First-principles data

Formula	Space group	Theory	Remark	Result
amorphous As48In17Se35	-	r2SCAN+rVV10	a learned potential made the glass; its conductivities tend to be high	Cahill-Pohl minimum thermal conductivity at room temperature 0.33 W m⁻¹ K⁻¹; high-T Cahill-Watson-Pohl minimum thermal conductivity 0.34 W m⁻¹ K⁻¹; longitudinal wave velocity 2.64 km/s; v<sub>T</sub> 1.40 km/s
ScCoC	P4<sub>2</sub>/mmc	r2SCAN	-	atomic volume 13.0 Å^3/atom